crystal, symmetry, functional, logarithmic average phonon frequency ω_log [meV], clean-limit London penetration depth [nm], superconducting coherence length in the clean limit [nm], spread of SC gap Δ(k) over the FS [%], λ⟨ω²⟩ [meV²]
hexagonal RuV2N, P63/mmc, PBEsol, 27.3, 51, 350, 41, 527